Simulation summary

r2SCAN meta-GGA gives CrPtPd6 (space group P4/mmm, no. 123) a unit cell volume of 119.0 Å³, a number of atoms in the cell of 8 and a volume per atom of 14.87 Å³.
PET-OMATPES (a learned potential that was trained on r2SCAN), at its own relaxed structure and not DFT's gives C40 CrSi2 (space group P6222) a unit cell volume (9 atoms) of 104.3 Å³.
LAK predicts that MgZnTe2 (space group R3m) has a unit cell volume (hexagonal axes) of 388.8 Å³, a number of formula units Z of 3 and a volume per atom of 32.40 Å³.
r2SCAN+rVV10 gives Sr2Fe2OS2H2 (space group I4/mmm, no. 139) a unit cell volume (18 atoms) of 282.7 Å³.
r2SCAN+D3(BJ) predicts that SrCaGe (space group P-62m, no. 189) has a unit cell volume of 270.0 Å³ and a number of atoms in the cell of 9.
r2SCAN+rVV10 predicts that Tl2GaBr3 (space group Immm, no. 71) has a unit cell volume (Z = 2) of 406.6 Å³.
r2SCAN meta-GGA gives Sr4In2Au6Sn3Ge5 (space group Fmm2, no. 42) a unit cell volume of 1877 Å³ and a number of atoms in the cell of 80.
r2SCAN meta-GGA predicts that famatinite Cu3SbS4 (space group I-42m, no. 121) has a unit cell volume of 309.8 Å³ and a number of atoms in the cell of 16.
r2SCAN+U+rVV10 predicts that NiSe2O7 (space group P21, no. 4) has a unit cell volume of 278.2 Å³ and a number of atoms in the cell of 20.
PET-OMAD-S (machine-learned potential) gives Ba2TeH2 (space group I4/mmm, no. 139) a unit cell volume (10 atoms) of 257.0 Å³ and a volume per atom of 25.70 Å³.
HSE06 hybrid DFT predicts that Ag2In4BiSbSe4 (space group C222, no. 21) has a unit cell volume of 745.0 Å³ and a number of atoms in the cell of 24.
r2SCAN+rVV10 gives TlNbOF4 (space group P21/c, no. 14) a unit cell volume (28 atoms) of 444.4 Å³.
PET-OMat-S (machine-learned potential) gives Mn7Ge (space group Fm-3m, no. 225) a unit cell volume of 385.0 Å³ and a number of formula units Z of 4.
r2SCAN meta-GGA predicts that YPd3Au4 (space group Immm, no. 71) has a unit cell volume of 278.4 Å³, a number of atoms in the cell of 16 and a volume per atom of 17.40 Å³.
r2SCAN meta-GGA gives Sn3Se4 (space group Pbam, no. 55) a unit cell volume (Z = 2) of 421.3 Å³.
r2SCAN meta-GGA gives Mg2Cu2ZnSi (space group C2/m, no. 12) a unit cell volume of 174.5 Å³ and a number of formula units Z of 2.
DFT-LDA predicts that PdNi5 (space group P-6m2, no. 187) has a unit cell volume (Z = 1) of 65.63 Å³.
Stillinger-Weber (force field) gives Zn3HgCd4Te8 (space group C2, no. 5) a unit cell volume of 1016 Å³ and a number of atoms in the cell of 32.
r2SCAN+rVV10 predicts that ZnGaPO (space group Pca21) has a unit cell volume of 247.4 Å³ and a number of atoms in the cell of 16.
r2SCAN meta-GGA gives BaMoTeO5F2 (space group P21/c, no. 14) a unit cell volume of 612.0 Å³, a number of atoms in the cell of 40 and a volume per atom of 15.30 Å³.
SevenNet-0 (machine-learned potential) gives Y2LaScS6 (space group C2/m, no. 12) a unit cell volume (20 atoms) of 468.1 Å³ and a volume per atom of 23.40 Å³.
DFT (PBEsol) predicts that D019 Ti3Ga has a unit cell volume of 126.1 Å³, a number of formula units Z of 2 and a volume per atom of 15.76 Å³.
DFT (PBEsol) gives DyTi2Co2 (space group Fmmm) a unit cell volume of 325.4 Å³ and a number of atoms in the cell of 20.
r2SCAN+rVV10 gives MgHgSe2 (space group Pmn21, no. 31) a unit cell volume of 219.4 Å³ and a number of formula units Z of 2.